Crystal	Space group	Theory	Result
Ca2Pd2Ge	P4/mbm, no. 127	r2SCAN	density 5.80 g/cm³; energy above competing phases 198 meV/atom; cohesive energy 3.87 eV/atom; states at Fermi level 0.52 per eV per atom
HoCuF4	Cmmm	r2SCAN+rVV10	bulk modulus 110 GPa